Computed values

We ran r2SCAN+rVV10 with HSE06 band edges on interstitial H in CdZnSe2 in P-4m2 and found that its (1+/1-) defect level above the top of the valence band is 1.46 eV and its (1+/1-) defect level below the bottom of the conduction band is 0.38 eV.
We ran DFT-HSE06 on Seᵢ in ordered BaSe₀.₂₅S₀.₇₅ in #65 (remark: further charges may be stable) and found that its (2+/0) defect level above the top of the valence band is 0.67 eV and its (2+/0) defect level below the bottom of the conduction band is 2.33 eV.
When S on N's site in Sr(SCN)2 in C2/c is calculated with r2SCAN with HSE06 band edges, the (2-/3-) defect level above the top of the valence band is 4.90 eV and the (2-/3-) defect level below the bottom of the conduction band is 0.11 eV.
When the F_O-V_N complex in sinoite (Si₂N₂O) is calculated with PBE0 (remark: F_O–v_N(+4) may not be converged; F_O–v_N can rearrange into a lower defect; at or just beyond a band edge in HSE06), the (4+/2+) defect level above the top of the valence band is 0.36 eV and the (4+/2+) defect level below the bottom of the conduction band is 7.00 eV.
We ran r2SCAN+rVV10 with HSE06 band edges on V_Se in ordered Hg₀.₅Zn₀.₅Se in #33 (Wyckoff site 4a, x = 0.1, y = 0.14, z = 0.61) (remark: further charges may be stable) and found that its (2+/0) defect level above the top of the valence band is 0.47 eV and its (2+/0) defect level below the bottom of the conduction band is 0.60 eV.
We ran DFT-HSE06 on V_O in laurionite-type Pb(OH)I and found that its (2+/0) defect level above the top of the valence band is 1.31 eV, its (2+/0) defect level below the bottom of the conduction band is 2.37 eV, its (0/2-) defect level above the top of the valence band is 3.34 eV and its (0/2-) defect level below the bottom of the conduction band is 0.34 eV.
We ran DFT-r2SCAN on Ag on Zn's site next to Si on Zn's site in wurtzite ZnO in P63mc and found that its (2+/1+) defect level above the top of the valence band is -0.21 eV.
When a substitutional vanadium impurity at the W site in Sr₃WN₄ in #31 is calculated with DD-RSH-CAM, the (1+/0) defect level above the top of the valence band is 0.89 eV, the (1+/0) defect level below the bottom of the conduction band is 2.92 eV, the (0/1-) defect level above the top of the valence band is 1.78 eV and the (0/1-) defect level below the bottom of the conduction band is 2.03 eV.